First-principles data

Q: What does G0W0@PBEsol give for Ga1 Mn3 N1 (Pm-3m)?
A: The PBEsol+G0W0 quasiparticle lifetime of electrons 2 eV above the Fermi level is 2.4 fs, the electron λ_inel (2 eV, G₀W₀ on PBEsol) is 0.5 nm, the electron λ_inel (5 eV, G₀W₀ on PBEsol) is 0.6 nm, the hole lifetime at 2 eV (G0W0 on PBEsol) is 2.5 fs, the hot-hole inelastic scattering length at 2 eV by G0W0 starting from PBEsol is 0.5 nm and the ratio of majority-spin to minority-spin electron inelastic mean free paths at 2 eV (G0W0 on PBEsol) is 1.51.

Task: estimate the r2SCAN result for La3FeAlS7 (P63).
Answer: effective mass of electrons 7.10 mₑ

Q: What does r2SCAN give for Cu1 Sr2 Zn2 (C2/m)?
A: The imaginary dielectric function ε2 (interband only) at 3 eV is 4.0 and the imaginary dielectric function ε2 (interband only) at 5 eV is 2.4.

Task: estimate the PBEsol + spin-orbit coupling result for Ba2 Cu1 Ir1 (R3m).
Answer: resistivity ρ at 300 K 30.0 μΩ·cm

Q: What does PBEsol give for Ti1 V2 (I4/mmm)?
A: The K0 is 158 GPa.

Q: What does r2SCAN give for Dy3 Fe1 Ga1 Se7 (P6₃) (remark: 4f levels left out)?
A: The energy above the ground-state hull is 37 meV/atom, the ρ is 6.91 g/cc and the net magnetic moment excluding 4f moments is 0.00 μB per formula unit.

Task: estimate the r2SCAN result for Bi2 Mg1 Sc6 (P-62m).
Answer: avg. Bader charge (Sc) 1.00 e, avg. Bader charge (Mg) -1.81 e and avg. Bader charge (Bi) -2.09 e

Task: estimate the the study of a defect (r2SCAN, against HSE06's band edges) result for H in an interstitial position in Ba1 O4 Tm2 (Cmcm).
Answer: mid-gap defect formation energy in the most favourable chemical-potential limit -0.11 eV

Q: What does HSE06+D3(BJ) give for As1 Ru1 Sr1 (P4/nmm)?
A: The frequency of the lowest Γ-point optical mode (negative values denote imaginary frequencies) is 108.4 cm^-1.

Q: What does r2SCAN with HSE06 band edges give for antisite Y on the Zn sublattice in As1 O1 Y1 Zn1 (P4/nmm)?
A: The E(1+/1-) - E_VBM is 1.18 eV, the E_CBM - E(1+/1-) is 0.61 eV, the E(1-/2-) - E_VBM is 1.60 eV, the E_CBM - E(1-/2-) is 0.20 eV, the E(2-/3-) - E_VBM is 1.66 eV and the E_CBM - E(2-/3-) is 0.14 eV.

Task: estimate the r2SCAN result for NaCl-type ScP.
Answer: plasma frequency 2.71 eV, Fermi velocity vF (rms) 7.21 ×10⁵ m/s and resistivity–mean free path product (ρλ) 48.9 ×10⁻¹⁶ Ω m²

Q: What does r2SCAN give for Ca2 Pt1 Zn3 (P6₃/mmc)?
A: The K0 is 73 GPa.